DFT results

* As1 Au1 Ba2 (space group Pmn2_1): r²SCAN E_f -1.1 eV atom⁻¹
* B20 rhodium silicide: r²SCAN E_f -0.8 eV atom⁻¹; vs experiment: formation enthalpy = -122.17 kJ/mol
* B1 Mg2 Ni6 (space group P4/mmm): r²SCAN E_f -0.2 eV atom⁻¹
* C2 Si1 W1 (space group R3m): MACE-MPA-0 (machine-learned potential) E_f 0.2 eV atom⁻¹
* B3 Lu1 O6 (space group P6_3): GGA-PBE E_f -2.5 eV atom⁻¹
* Ge4 Lu6 O17 (space group P2/c): r²SCAN E_f -3.0 eV atom⁻¹
* B8 Mg1 Ti3 (space group P6/mmm): DFT-LDA (remark: doubtful: it includes the strain energy of another functional's geometry) E_f -0.8 eV atom⁻¹
* NiTcSb2O6 (space group R3): r²SCAN E_f -1.4 eV atom⁻¹
* Ca2 Mo1 O8 W1 (space group I-4): RPBE (remark: doubtful: it includes the strain energy of another functional's geometry) E_f -2.5 eV atom⁻¹
* Co1 O4 V1 (space group I4_1md): r2SCAN+U+rVV10 E_f -1.8 eV atom⁻¹
* L21 Cu2ZnAl: r²SCAN E_f -0.2 eV atom⁻¹
* Ba2 N1 O3 Ta1 (space group I4mm): r2SCAN+rVV10 E_f -2.7 eV atom⁻¹
* As1 Nb1 Si1 (space group P4/nmm): r²SCAN E_f -0.6 eV atom⁻¹
* RuMo3N4 (space group P-6m2): MACE-MPA-0 (machine-learned potential) E_f -0.2 eV atom⁻¹
* Pt1 Si1 Th1 (space group I4_1md): r²SCAN E_f -1.3 eV atom⁻¹
* Lu1 Ru2 Si2 (space group I4/mmm): GGA-PBEsol E_f -0.9 eV atom⁻¹
* L12 Pt3Zn (space group Pm-3m): GGA-PBE E_f -0.3 eV atom⁻¹
* H4 N1 Pa1 Y2 (space group R3m): r²SCAN E_f -1.0 eV atom⁻¹
* TlCd2SbTe4 (space group R-3m): r2SCAN+rVV10 E_f -0.3 eV atom⁻¹
* Cu2 Ga3 Ru1 (space group Cmmm): GGA-PBE E_f -0.2 eV atom⁻¹
* CdZnS2 (space group P3m1): PET-OMAD-S (machine-learned potential) E_f -0.7 eV atom⁻¹
* Cs1 Ho1 Se3 Zn1 (space group Cmcm): r2SCAN+rVV10 E_f -1.7 eV atom⁻¹
* Ba1 Ge2 Rh4 Sb1 (space group P4/mmm): r²SCAN E_f -0.7 eV atom⁻¹
* Ag1 Br4 Cs2 (space group P4/mmm): r2SCAN+rVV10 E_f -1.3 eV atom⁻¹